| Crystal | Symmetry | Method | Result |
|---|---|---|---|
| NaCaAlF6·H2O | P2_1/c, No. 14 | DFT-r2SCAN | square root of the a-axis mean-square displacement of Al at 298 K 0.078 Å; b-axis RMS displacement of Al at 298 K 0.077 Å; rms displacement of Al along c at 298 K 0.074 Å; square root of the a-axis mean-square displacement of O at 298 K 0.105 Å; b-axis RMS displacement of O at 298 K 0.101 Å; rms displacement of O along c at 298 K 0.106 Å |
| BK2NaP2 | C2/m, No. 12 | r²SCAN+rVV10 | square root of the a-axis mean-square displacement of K at 298 K 0.188 Å; b-axis RMS displacement of K at 298 K 0.152 Å; rms displacement of K along c at 298 K 0.160 Å; square root of the a-axis mean-square displacement of Na at 298 K 0.166 Å; b-axis RMS displacement of Na at 298 K 0.161 Å; rms displacement of Na along c at 298 K 0.171 Å |
| MgO10P2V2 | C2/m, No. 12 | r²SCAN+U | square root of the a-axis mean-square displacement of P at 298 K 0.067 Å; b-axis RMS displacement of P at 298 K 0.068 Å; rms displacement of P along c at 298 K 0.058 Å; square root of the a-axis mean-square displacement of O at 298 K 0.085 Å; b-axis RMS displacement of O at 298 K 0.097 Å; rms displacement of O along c at 298 K 0.087 Å |
| S3Ti | P2_1/m, No. 11 | r²SCAN+rVV10 | square root of the a-axis mean-square displacement of Ti at 298 K 0.091 Å; b-axis RMS displacement of Ti at 298 K 0.067 Å; rms displacement of Ti along c at 298 K 0.084 Å; square root of the a-axis mean-square displacement of S at 298 K 0.095 Å; b-axis RMS displacement of S at 298 K 0.098 Å; rms displacement of S along c at 298 K 0.100 Å |
| In2PbS4 | Pnma, No. 62 | DFT-r2SCAN | square root of the a-axis mean-square displacement of S at 298 K 0.103 Å; b-axis RMS displacement of S at 298 K 0.096 Å; rms displacement of S along c at 298 K 0.099 Å |
| BiO3Y3 | C2/m, No. 12 | DFT-r2SCAN | square root of the a-axis mean-square displacement of O at 298 K 0.088 Å; b-axis RMS displacement of O at 298 K 0.079 Å; rms displacement of O along c at 298 K 0.102 Å |
| Hf2Pt4Sb4Zr | I-42m, No. 121 | DFT-r2SCAN | rms displacement of Hf along c at 298 K 0.066 Å; √⟨u_⊥c²⟩ of Hf at 298 K 0.064 Å; rms displacement of Zr along c at 298 K 0.064 Å; √⟨u_⊥c²⟩ of Zr at 298 K 0.065 Å; rms displacement of Pt along c at 298 K 0.070 Å; √⟨u_⊥c²⟩ of Pt at 298 K 0.070 Å |
| Ca3VN3 | Cmcm | DFT-r2SCAN | square root of the a-axis mean-square displacement of N at 298 K 0.082 Å; b-axis RMS displacement of N at 298 K 0.085 Å; rms displacement of N along c at 298 K 0.091 Å |